Calculated properties

| crystal | space group | case | theory | result |
|---|---|---|---|---|
| HfTaW | Imma | - | DFT (PBEsol) | DOS within ~0.2 eV of E_F 1.118 states/eV per atom; Hill shear modulus 69.58 GPa; Young's modulus (Voigt–Reuss–Hill average) 187.1 GPa; directionally averaged bare plasma frequency 4.590 eV; ⟨ρλ⟩ (orientational average) 9.609 10⁻¹⁶ Ω m²; VRH Poisson's ratio 0.344 |
| Pt5Sn2 | P4/mmm | +2% axial strain in the [110] direction | SCAN | DOS within ~0.2 eV of E_F 0.193 states/eV per atom |
| Rh2CoPtAl4 | R-3m | biaxially strained by -2% in the (0001) plane | hybrid DFT (HSE06) | DOS within ~0.2 eV of E_F 0.139 states/eV per atom; spin polarization near E_F 26.42 %; maximum spin magnetic moment on a single atom 1.636 μ_B |
| HfZr2STe5 | Cm | - | HSE06+D3(BJ) | DOS within ~0.2 eV of E_F 0.112 states/eV per atom |
| Ba2Ni2In | R-3m | at p = 4 GPa | DFT (PBEsol) | DOS within ~0.2 eV of E_F 1.040 states/eV per atom |
| Ba2NiAl | R3m | - | HISS | DOS within ~0.2 eV of E_F 0.936 states/eV per atom; average Fermi velocity 3.268 10⁵ m/s |
| ZrNi2Cu | I4/mmm | on the lattice of ZrPd2Cu | DFT (r2SCAN) | DOS within ~0.2 eV of E_F 0.459 states/eV per atom; average Fermi velocity 4.185 10⁵ m/s; maximum spin magnetic moment on a single atom 0.000 μ_B |
| Sr2CaAl3 | P4/mmm | - | DFT (r2SCAN) | DOS within ~0.2 eV of E_F 0.543 states/eV per atom; directionally averaged bare plasma frequency 4.790 eV; intraband plasma frequency ω_p (E ∥ ab) 5.270 eV; bare c-axis plasma frequency ω_p,c 3.644 eV; ⟨ρλ⟩ (orientational average) 15.15 10⁻¹⁶ Ω m²; in-plane ρλ product 13.65 10⁻¹⁶ Ω m² |
| CaP3 | C2/m | (1 0 0) slab, 7.9 Å slab | DFT-LDA | DOS within ~0.2 eV of E_F 0.110 states/eV per atom |
| ordered ZrS0.5SeTe0.5 | P3m1 | - | rVV10 | DOS within ~0.2 eV of E_F 0.209 states/eV per atom |
| Sc3S | Cmcm | +3% axial strain in the [010] direction | revTPSS | DOS within ~0.2 eV of E_F 0.936 states/eV per atom |
| SrMg2Rh | R3m | (11-20) slab, 11.5 Å slab | DFT-LDA | DOS within ~0.2 eV of E_F 0.568 states/eV per atom |